Simulation summary

Compound  Space group  Functional  Result
rhombohedral Ca$_2$PdAl$_3$  R-3m  r2SCAN  volume of the unit cell (hexagonal axes, 18 atoms) 361.3 Å³
hexagonal Ca$_6$CoP$_4$  P6$_3$mc  r2SCAN  volume of the unit cell 509.5 Å³; number of formula units Z 2